{"formula": "Sn3GaIn", "sg": "P2_1/m", "xc": "DFT (r2SCAN)", "Ga NQCC (absolute value) [MHz]": 9.02, "highest ν_NQR(Ga) [MHz]": 4.93}
{"formula": "AlZnZr", "sg": "Imma", "xc": "DFT (r2SCAN)", "Zn NQCC (absolute value) [MHz]": 7.64, "highest ν_NQR(Zn) [MHz]": 2.28, "V_zz(Al) [×10²¹ V/m²]": 1.57, "EFG asymmetry (Al)": 0.03, "Al NQCC (absolute value) [MHz]": 5.58, "highest ν_NQR(Al) [MHz]": 1.67}
{"formula": "Zr3Ir2PdZnAl2", "sg": "Amm2", "xc": "DFT (r2SCAN)", "Zn NQCC (absolute value) [MHz]": 8.03, "highest ν_NQR(Zn) [MHz]": 2.38, "V_zz(Al) [×10²¹ V/m²]": 1.10, "EFG asymmetry (Al)": 0.35, "Al NQCC (absolute value) [MHz]": 3.91, "highest ν_NQR(Al) [MHz]": 1.15}
{"formula": "Ti5GeSb3", "sg": "P6_3/mcm", "xc": "DFT (r2SCAN)", "Sb NQCC (absolute value) [MHz]": 110, "highest ν_NQR(Sb) [MHz]": 29.4}
{"formula": "SnZnSr", "sg": "P6_3/mmc", "xc": "DFT (r2SCAN)", "Zn NQCC (absolute value) [MHz]": 29.4, "highest ν_NQR(Zn) [MHz]": 8.81, "V_zz(Sn) [×10²¹ V/m²]": -4.53, "EFG asymmetry (Sn)": 0.00}
{"formula": "Li2NiSi3", "sg": "P63/mmc", "xc": "DFT (r2SCAN)", "Ni NQCC (absolute value) [MHz]": 8.90, "highest ν_NQR(Ni) [MHz]": 4.45, "V_zz(Si) [×10²¹ V/m²]": -2.42, "EFG asymmetry (Si)": 0.05}
{"formula": "ZnMnCaH6", "sg": "P6_3/mmc", "xc": "DFT (r2SCAN)", "Mn NQCC (absolute value) [MHz]": 26.7, "highest ν_NQR(Mn) [MHz]": 7.69, "V_zz(Zn) [×10²¹ V/m²]": 7.60, "EFG asymmetry (Zn)": 0.04, "Zn NQCC (absolute value) [MHz]": 22.4, "highest ν_NQR(Zn) [MHz]": 6.72}
{"formula": "AuCuPd2", "sg": "P4/mmm", "xc": "DFT (r2SCAN)", "Cu NQCC (absolute value) [MHz]": 5.23, "highest ν_NQR(Cu) [MHz]": 2.61}